At the PET-MAD-S 1.6 (machine-learned potential) level, orthorhombic lanthanum tantalate shows a volume of the unit cell (24 atoms) of 327.0 Å³.

At the SevenNet-0 (machine-learned potential) level, Al2In4NSb5 (P3m1) shows a volume of the unit cell (12 atoms) of 368.7 Å³.

At the SevenNet-l3i5 (machine-learned potential) level, Co2LiTl (P63/mmc) shows a volume of the unit cell of 118.5 Å³, a number of atoms in the cell of 8 and a volume per atom of 14.81 Å³.

According to PBEsol, MgIn2GeN4 (I-42m) has a volume of the unit cell of 217.1 Å³, a number of atoms in the cell of 16 and a volume per atom of 13.57 Å³.

According to r2SCAN+rVV10, thorium nitride fluoride (R-3m) has a volume of the unit cell (hexagonal axes) of 853.7 Å³ and a number of atoms in the cell of 54.

According to r2SCAN, As4P2Pt4Tl (Cc) has a volume of the unit cell of 822.4 Å³ and a number of atoms in the cell of 44.

According to r2SCAN+SOC, Ag2Pd3PtS6 (P-3m1) has a volume of the unit cell (Z = 1) of 222.9 Å³.

According to PBE, SiSn (I-4m2) has a volume of the unit cell of 87.66 Å³ and a number of formula units Z of 2.

According to PBEsol, AsBaPt2Sb (P21/m) has a volume of the unit cell (10 atoms) of 220.7 Å³ and a volume per atom of 22.07 Å³.

At the r2SCAN level, In7N3Sb4 (R3) shows a volume of the unit cell (hexagonal axes, 42 atoms) of 1036 Å³.

At the r2SCAN level, BeFe2Si2 (I4mm) shows a volume of the unit cell (10 atoms) of 97.50 Å³.

At the r2SCAN+rVV10 level, Bi2PbSe2Te2 (R-3m) shows a volume of the unit cell (hexagonal axes) of 669.3 Å³ and a number of atoms in the cell of 21.

At the WC level, Br3Cd (C2) shows a volume of the unit cell of 562.1 Å³, a number of atoms in the cell of 16 and a volume per atom of 35.13 Å³.

At the HISS level, In3Y3Zn2 (P-62m) (remark: doubtful: it relaxed to a cell whose proportions differ from the given one's by over 8%) shows a volume of the unit cell (Z = 1) of 193.4 Å³ and a volume per atom of 24.17 Å³.

According to PBE, Al2As5Ga2In (R3m) has a volume of the unit cell (hexagonal axes) of 743.6 Å³, a number of formula units Z of 3 and a volume per atom of 24.79 Å³.

According to r2SCAN+U, Fe11O20Ti4 (C2/c) has a volume of the unit cell (140 atoms) of 1557 Å³ and a volume per atom of 11.12 Å³.